Calculated properties

crystal	space group	theory	result
A15 Nb$_3$Sb	-	optB86b-vdW	unit cell volume 146.1 Å³; number of atoms in the cell 8
FePt$_2$Ni	I4/mmm	PET-OMat-S (machine-learned potential)	unit cell volume 105.4 Å³; number of formula units Z 2